DFT results

Within r2SCAN with HSE06 band edges, S on O's site in ZnO [F-43m] (in the growth that favours it most) (remark: further charges may be stable) is found to have a formation energy with Fermi level at valence band top (charge 0) of 1.05 eV.
cobalt distannide (100) (I4/mcm) grown on molybdenum disulfide (0001) (P6$_3$/mmc) was studied in r2SCAN+rVV10, where its shortest distance across equals 3.02 Å and its interface dipole equals -0.369 eV.
ZrGeTe4 [Cmc21] was studied in HSE06, where its formation energy equals -0.6 eV per atom.
Within PBEsol, the (010) orthorhombic YIr$_2$B$_2$ surface [Fddd, orthorhombic] (slab thickness = 9.2 Å) is found to have a surface energy of 2.1 J/m².